DFT results

Formula & Symmetry & Theory & Remark & Result \\
\hline
monoclinic Al1 Mo1 O7 P1 & P2₁, no. 4 & r2SCAN+rVV10 & - & net magnetic moment 0.00 μB/formula unit \\
tetragonal Ba1 O5 Si1 Sr2 & I4/mcm, no. 140 & DFT-r2SCAN & - & magnetic moment 0.00 μB per formula unit \\
ZnAl5O8 & F-43m & DFT-r2SCAN & - & net moment 0.00 μB/formula unit \\
NiSiO4 & P-3m1 & r2SCAN+U & - & total magnetic moment 0.00 μB per formula unit \\
rhombohedral Ga1 Pu2 Zn3 & R3̄m, no. 166 & TM & another spin order may be lower & magnetic moment per formula unit 10.85 μB \\
orthorhombic H2 Na1 Pd3 & Cmmm, no. 65 & DFT-r2SCAN & - & magnetic moment 0.00 μB/formula unit \\
NaSrFe2O6 & R3 & DFT-r2SCAN & the magnetic order is undecided & magnetic moment per formula unit 1.0 μB \\
HfMn3Li8 & P3m1 & DFT-PBEsol & not the ground state & total magnetic moment 10.92 μB per formula unit \\
trigonal Fe5 La3 O14 Ti1 & P321, no. 150 & DFT-r2SCAN & another spin order may be lower & magnetic moment 4.99 μB per formula unit \\
monoclinic Bi23 O40 Sr7 & C2/m, no. 12 & r2SCAN+rVV10 & - & magnetic moment per formula unit 0.00 μB \\
tetragonal Ba2 I1 O4 P1 & I4/mcm, no. 140 & r2SCAN+rVV10 & - & total spin moment per formula unit 0.00 μB \\
tetragonal Cl1 Mn1 & I4/mmm, no. 139 & r2SCAN+U+rVV10 & - & net magnetic moment 0.00 μB/formula unit \\
orthorhombic Br2 Cl2 Cu2 Zn1 & Fmm2, no. 42 & r2SCAN+D4 & - & magnetic moment 0.00 μB per formula unit \\
orthorhombic Ag2 Sc3 Zn2 & Immm, no. 71 & DFT-r2SCAN & - & magnetic moment per formula unit 0.00 μB \\
monoclinic Ca1 Ir1 La2 O6 & C2/m, no. 12 & DFT-r2SCAN & the magnetic order is undecided & net magnetic moment 1.0 μB/formula unit \\
proton-ordered ice Ic (H₂O) & - & DFT-r2SCAN & - & magnetic moment 0.00 μB/formula unit \\
trigonal Cl6 Cr1 Na1 Tl2 & P3̄m1, no. 164 & HISS & other calculations of this phase find no net moment & magnetic moment 3.0 μB/formula unit \\
Mn3AgN & P-4m2 & DFT-r2SCAN & - & net magnetic moment 0.00 μB per formula unit \\
Li3GaSiO5 & Pna21 & DFT-r2SCAN & - & net moment per formula unit 0.00 μB \\
Li3Mn2NbO6 & C2/m & r2SCAN+U & - & total spin moment 0.00 μB per formula unit \\
tetragonal Ba1 Mn2 Sb2 & I4/mmm, no. 139 & revTPSS & - & total magnetic moment per formula unit 0.00 μB \\
tetragonal Cs1 Ga4 Ir4 & P4/mmm, no. 123 & DFT-PBEsol & - & magnetic moment 0.00 μB per formula unit \\
ZrCl3 & P6322 & r2SCAN+rVV10 & - & total magnetic moment 1.0 μB/formula unit \\
cubic Al1 Mn1 Te1 & F4̄3m, no. 216 & LDA+SOC & not the ground state & net magnetic moment 3.58 μB/formula unit \\
cubic Ir1 Mn3 & Pm3̄m, no. 221 & HISS & doubtful & total magnetic moment 11.61 μB per formula unit \\
orthorhombic Li1 Mg1 N6 Ti4 & Pmmm, no. 47 & DFT-r2SCAN & - & net magnetic moment per f.u. 0.00 μ_B \\
Os2BeSi2 & I4/mmm & DFT-r2SCAN & - & magnetic moment 0.00 μB/formula unit \\
orthorhombic Co1 Mn1 Ni1 Pd1 & Pmm2, no. 25 & DFT-PBE & another spin order may be lower & net magnetic moment 6.38 μB per formula unit \\
hexagonal Re1 S2 Se2 Ti1 & P6̄m2, no. 187 & DFT (LDA) & - & net magnetic moment 0.16 μB per formula unit \\
trigonal Li1 Te6 Zr3 & P3̄1m, no. 162 & rev-vdW-DF2 & - & total magnetic moment 0.00 μB/formula unit \\
trigonal Br1 In3 Se3 & P3m1, no. 156 & r2SCAN+rVV10 & - & magnetic moment 0.00 μB/formula unit \\
tetragonal P2 Ra4 S1 & I4̄2d, no. 122 & r2SCAN+rVV10 & - & magnetic moment per formula unit 0.00 μB \\